crystal & space group & functional & remark & result \\
\hline
Ni5Co & P-6m2, #187 & LDA & - & magnetic moment 4.60 μB/formula unit \\
ZrFe3Co2 & Imm2 & HSE & - & net magnetic moment 11.85 μB/formula unit \\
AlCu5Pd4 & P-1, #2 & r²SCAN & - & magnetic moment 0.00 μB per formula unit \\
KTaSe3 & Cmc21 & r2SCAN+rVV10 & - & magnetic moment 0.00 μB/formula unit \\
CdCa2As2 & Cmc2_1, #36 & r²SCAN & - & total magnetic moment 0.00 μB/formula unit \\
Ca3Mg3Te2O12 & Ia-3d & r²SCAN & - & total magnetic moment 0.00 μB/formula unit \\
GeSiON2 & Cm, #8 & r²SCAN & - & total spin moment 0.00 μB per formula unit \\
IrHgF6 & R-3, #148 & PBEsol+SOC & doubtful: the run may have ended in a false, metastable or unconverged electronic or spin state & total magnetic moment 0.03 μB per formula unit \\
chalcopyrite BeSiN2 & I-42d & r2SCAN+rVV10 & - & total magnetization per formula unit 0.00 μ_B \\
Cu2Mn2N & P4/mmm, #123 & WC & another spin order may be lower & net magnetic moment 5.95 μB/formula unit \\
Sn2SeS & Pmn21 & r2SCAN+rVV10 & - & total magnetic moment 0.00 μB/formula unit \\
CoLiS2 & P-3m1, #164 & r²SCAN & - & net magnetisation 0.00 μB per formula unit \\